DFT results

According to LDA, a sheet of In4Ga2Te3Se3 (Cm) (2 layers) (remark: doubtful) has a surface EA of 4.3 eV.

According to r2SCAN+U, Ba2FeNbO6 (P63/mmc) (at 600 K) has a frequency ω at which the normalized cumulative κ$_L$ reaches 50% of 58 cm^-1 and a frequency ω at which the normalized cumulative κ$_L$ reaches 90% of 220 cm^-1.

At the r²SCAN level, a neutral gallium antisite on the phosphorus site (next to 3 Ga and 1 In) in Ga$_4$In$_2$P$_3$Sb$_3$ (P3m1) (48-atom cell) shows a mean radial displacement of the defect's first coordination shell (positive outward) of -0.025 Å and a maximum host-atom displacement of 0.081 Å.

At the r2SCAN+rVV10 level, Au$_2$Ba$_3$P$_4$ (C2/m) shows a CIELAB lightness of 67, an a* value of -2, a CIELAB b* of 3 and a C* (CIELAB color) of 4.

According to r²SCAN, BiAu$_2$Ag$_4$ (Cmcm) has a current spin polarization P (majority minus minority) of 0.00 %, a minimum plasma frequency over all directions of 5.36 eV, a maximum directional plasma frequency ω$_p$,max of 6.35 eV, a bulk resistivity times mean free path, ρ$_{0λ}$ of 13.7 10⁻¹⁶ Ω m², a minimum ρλ over the transport axes of 11.6 10⁻¹⁶ Ω m² and a ρ × λ (worst-case axis) of 16.0 10⁻¹⁶ Ω m².

According to r²SCAN, InAu$_5$Ag$_4$ (P4/mmm) has a ΔE$_f$ of -0.1 eV atom⁻¹.

At the r2SCAN+rVV10 level, InSbS (Cm) shows a F$_{vib}$(50 K) of 27 meV atom⁻¹, a F$_{vib}$(100 K) of 21 meV atom⁻¹, a F$_{vib}$(298 K) of -39 meV atom⁻¹, a F$_{vib}$(600 K) of -190 meV atom⁻¹ and a F$_{vib}$(1000 K) of -451 meV atom⁻¹.

At the r2SCAN+rVV10 and r2SCAN level, Na$_2$S·5H$_2$O (Cmcm) shows a ν of the strongest IR band of 3354 cm^-1, an IR intensity of the most intense mode of 6639 km/mol, a combined IR intensity of all vibrational modes of 19339 km/mol and an ω$_{LO}$,max of 3582 cm^-1.

According to DD-PBE0, Sc5AgS8 (I-4m2) has a calculated widest DOS gap near the Fermi level E$_F$ of 2.423 eV and a calculated highest occupied to lowest unoccupied eigenvalue gap of 2.423 eV.

At the r2SCAN+rVV10 level, CrBeO$_4$ (I-4) shows a compression modulus of 15 GPa.

According to r²SCAN, Sr2ScTeO6 (R-3) has an electric field gradient V$_{zz}$ at Sr of 4.49 ×10²¹ V/m², an asymmetry parameter η of the Sr EFG tensor of 0.00, an abs(C$_Q$) for Sr of 33.1 MHz, a maximum strontium nuclear quadrupole resonance (NQR) frequency of 5.52 MHz, an electric field gradient V$_{zz}$ at Sc of 0.85 ×10²¹ V/m² and an asymmetry parameter η of the Sc EFG tensor of 0.00.

At the r²SCAN level, the (100) surface of BaCuSi (P213) (ending in Cu over Ba) shows a work function Φ of 2.9 eV.